Simulation summary

Q: What does r2SCAN+rVV10 give for orthorhombic CrOF (space group Pmmn)?
A: The largest atomic moment is 2.43 μB, the magnetisation is 0.00 T and the lead of parallel spins over the best other order is -1 meV per magnetic atom.

Q: What does r2SCAN meta-GGA give for orthorhombic Gd2MoO6 (space group Ccce)?
A: The largest atomic moment is 6.85 μB, the magnetisation is 0.00 T and the lead of parallel spins over the best other order is -4 meV per magnetic atom.